Calculated properties

[GGA-PBEsol] Ag2 Cu2 Ti3 Zr1 (I4mm, tetragonal): unit cell volume (16 atoms) = 254.4 Å³
[mBEEF] KCa2Cd2As3 (R-3m): unit cell volume (hexagonal axes) = 720.2 Å³, number of atoms in the cell = 24, volume per atom = 30.01 Å³
[r²SCAN] FeNiAs6 (Pn-3): unit cell volume (32 atoms) = 559.4 Å³, volume per atom = 17.48 Å³
[r²SCAN+D3(BJ)] Cl2 S1 Sr2 (R3̄m, rhombohedral): cell volume (hexagonal axes, Z = 3) = 445.6 Å³, volume per atom = 29.71 Å³
[GGA-PBEsol] Ag1 In3 La2 (P3m1, trigonal): unit cell volume = 159.8 Å³, number of formula units Z = 1, volume per atom = 26.63 Å³
[DFT-LDA] Al2 Pb1 (Fm3̄m, cubic): cell volume V = 307.0 Å³, number of formula units Z = 4
[HSE] As2 Pd4 Sb2 Zr3 (I4̄2m, tetragonal): conventional cell volume (Z = 2) = 469.6 Å³
[r²SCAN] LiTlCl2 (I4/mcm): cell volume V (16 atoms) = 385.8 Å³, volume per atom = 24.11 Å³
[GGA-PBE] In1 N2 Sc1 (R3̄m, rhombohedral): unit cell volume (hexagonal axes) = 146.6 Å³, number of atoms in the cell = 12
[PBE+D3(BJ)] In2Al2Se3Te3 (Pm): volume of the conventional unit cell = 269.5 Å³, number of atoms in the cell = 10, volume per atom = 26.95 Å³
[HSEsol] monoclinic NaNiO₂: volume of the conventional unit cell = 75.84 Å³, number of formula units Z = 2
[r²SCAN+U] Cr2 O3 (Immm, orthorhombic): conventional cell volume = 102.3 Å³, number of atoms in the cell = 10
[rVV10] As2 O2 Pb1 Te2 (R3̄m, rhombohedral): unit cell volume (hexagonal axes) = 463.5 Å³, number of atoms in the cell = 21, volume per atom = 22.07 Å³
[r²SCAN+rVV10] Co1 Mn1 V6 (Cmmm, orthorhombic): conventional cell volume = 582.5 Å³, number of formula units Z = 6
[BLYP] pyrochlore Sn₂Ta₂O₇: cell volume = 1269 Å³, number of atoms in the cell = 88
[r²SCAN] Al1 Be2 C2 Li1 (R3m, rhombohedral): volume of the conventional unit cell (hexagonal axes) = 148.9 Å³, number of formula units Z = 3, volume per atom = 8.270 Å³